r²SCAN gives HfZn3 [Cmcm] a plasma energy ħω_p of 4.75 eV, a r.m.s. Fermi speed of 6.30 ×10⁵ m/s, a figure of merit ρ_0λ of 14.6 ×10⁻¹⁶ Ω m², a min. plasma freq. of 3.88 eV, a largest principal value of ω_p of 5.50 eV and a resistivity × MFP along the best axis of 11.8 ×10⁻¹⁶ Ω m². r²SCAN with spin–orbit coupling gives ZrNiGe half-Heusler (remark: The undoped crystal's own electrons and holes change the coefficient by 10 μV/K or more up to 10¹⁸ per cm³ at 600 K and up to 10¹⁹ at 900 K, and the second set's often at heavier doping and lower temperature too. Those values, of which some even have their sign reversed, hang on the gap, and on giving electrons and holes the same relaxation time. HSE06 gives these bands a gap of 0.82 eV) an undoped Seebeck coefficient at 600 K in the density-of-states scattering model of -301 μV/K and an undoped Seebeck coefficient at 900 K in the density-of-states scattering model of -262 μV/K. r²SCAN and r²SCAN+rVV10 gives W3Se2S4 [P3m1] (remark: signs depend on the cell's orientation) a 33 component of the linear electro-optic tensor r of 0.65 pm/V, a 51 component of the linear electro-optic tensor r of -0.20 pm/V, a 22 component of the linear electro-optic tensor r of 0.10 pm/V and a 13 component of the linear electro-optic tensor r of -0.07 pm/V. PET-MAD-S 1.6 (machine-learned potential) gives FrCs2I2Br [Cm] a min. optical phonon freq. at Γ (imag. as negative) of 22.35 cm⁻¹. r²SCAN gives Ta2CoAu [P4mm] a D(E_F) of 0.38 per eV per atom. r²SCAN gives a (0 1 0) slab of CaAgO2 [Cmme] (top layer AgO, then CaO and, on the other side, top layer CaO, then AgO) a γ_avg of 0.95 J/m^2 and a tensile surface stress averaged over both faces and all in-plane directions of 2.8 N/m. r²SCAN+rVV10 predicts that C8H8Cl2CoN4 [I4122] has a conduction-band density-of-states effective mass of 18 mₑ, an effective density of states for electrons at T = 300 K of 2e+21 per cm³, a CB1–CB2 separation within the CBM spin channel of 0.37 eV, a hole DOS effective mass of 23 mₑ, a VB effective density of states at 300 K of 2.8e+21 per cm³ and an energy offset ΔE to the next same-spin valence band of 0.17 eV. r²SCAN predicts that Ba2NbO3N [Cmcm] has a zz component of the Ba electric-field-gradient tensor in its principal axis system of -5.40 ×10²¹ V/m², a quadrupole asymmetry parameter for barium of 0.01, an abs(C_Q) for Ba of 30.8 MHz, a highest NQR transition frequency for Ba of 15.4 MHz, a zz component of the Nb electric-field-gradient tensor in its principal axis system of -1.17 ×10²¹ V/m² and a quadrupole asymmetry parameter for niobium of 0.63.